Q: What does DFT-HSE06 give for the Ti$_{Hf}$–O$_{i}$ pair in monoclinic HfO$_2$ (No. 14)?
A: The metastable (0/-) charge transition level above the VBM is 2.69 eV, the metastable (0/-) charge transition level below the CBM is 3.00 eV, the metastable (-/2-) charge transition level above the VBM is 2.05 eV and the metastable (-/2-) charge transition level below the CBM is 3.64 eV.

Task: estimate the DFT-r2SCAN result for Vac$_{Te}$ in ZnTe (No. 216) (remark: v_Te can rearrange into a lower defect).
Answer: metastable (2+/+) charge transition level above the VBM 1.24 eV and metastable (+/0) charge transition level above the VBM 0.29 eV

Task: estimate the DFT-HSE06 result for the La$_{Zr}$–Mg$_{Zr}$ pair in m-ZrO$_2$.
Answer: metastable (2-/3-) charge transition level above the VBM 1.70 eV and metastable (2-/3-) charge transition level below the CBM 3.51 eV

Task: estimate the DFT-HSE06 result for the As$_{Si}$–Mg$_{Si}$ pair in α-quartz SiO$_2$ (remark: As_Si–Mg_Si(-3) has rearranged away from the named sites; the host may rearrange around As_Si–Mg_Si(-3); As_Si–Mg_Si(-3) may not be converged).
Answer: metastable (2-/3-) charge transition level above the VBM 6.28 eV and metastable (2-/3-) charge transition level below the CBM 1.50 eV

Q: What does DFT-HSE06 give for the Ga$_{Hf}$–Vac$_{O}$ pair in HfZrO$_4$ (No. 7) (chemically ordered alloy)?
A: The metastable (+/0) charge transition level above the VBM is 4.13 eV, the metastable (+/0) charge transition level below the CBM is 1.45 eV, the metastable (0/-) charge transition level above the VBM is 3.32 eV and the metastable (0/-) charge transition level below the CBM is 2.26 eV.

Q: What does DFT-r2SCAN give for S on As's site next to a vacancy of As in CuAu-I ordered InGaAs2 (P-4m2) (an ordered alloy)?
A: The metastable (+/0) charge transition level above the VBM is 0.31 eV.

Task: estimate the DFT-HSE06 result for the As$_{Ge}$–As$_{Ge}$ pair in rutile GeO$_2$ (No. 136).
Answer: metastable (2+/+) charge transition level above the VBM 3.37 eV, metastable (2+/+) charge transition level below the CBM 0.37 eV, metastable (+/0) charge transition level above the VBM 2.87 eV and metastable (+/0) charge transition level below the CBM 0.87 eV

Q: What does PBE0 give for a vacancy of Ga next to a vacancy of O in InGaZnO4 (P2/m) (an ordered alloy)?
A: The metastable (+/0) charge transition level above the VBM is 1.24 eV.

Task: estimate the DFT-r2SCAN result for the Ca$_{Al}$–Cu$_{i}$ pair in alpha-Al$_2$O$_3$ (No. 167) (remark: the host may rearrange around Ca_Al–Cu_i(-2)).
Answer: metastable (-/2-) charge transition level above the VBM 6.11 eV

Q: What does PBE0 give for F on O's site next to F on O's site in cubic Sc2O3 (Ia-3)?
A: The metastable (2+/+) charge transition level above the VBM is 5.41 eV and the metastable (+/0) charge transition level above the VBM is 5.36 eV.

Q: What does DFT-r2SCAN give for Si$_{B}$ in cubic BN?
A: The metastable (+/0) charge transition level above the VBM is 5.07 eV and the metastable (0/-) charge transition level above the VBM is 5.12 eV.

Q: What does DFT-HSE06 give for the P$_{Si}$–P$_{Si}$ pair in hafnon (HfSiO$_4$)?
A: The metastable (2+/+) charge transition level above the VBM is 6.41 eV, the metastable (2+/+) charge transition level below the CBM is 0.83 eV, the metastable (+/0) charge transition level above the VBM is 4.51 eV, the metastable (+/0) charge transition level below the CBM is 2.73 eV, the metastable (0/-) charge transition level above the VBM is 6.48 eV and the metastable (0/-) charge transition level below the CBM is 0.76 eV.

Task: estimate the PBE0 result for the N$_{O}$–Y$_{La}$ pair in A-type La$_2$O$_3$ (remark: the host may rearrange around N_O–Y_La(+2)).
Answer: metastable (2+/+) charge transition level above the VBM 2.53 eV

Q: What does DFT-r2SCAN give for the Si$_{Ga}$–H$_{i}$ pair in zinc-blende GaAs (No. 216)?
A: The metastable (2+/+) charge transition level above the VBM is 0.41 eV.

Task: estimate the DFT-HSE06 result for a vacancy of N next to interstitial H in wurtzite AlN (P63mc) (remark: the atom fills the vacancy).
Answer: metastable (2+/+) charge transition level above the VBM 3.45 eV and metastable (2+/+) charge transition level below the CBM 2.15 eV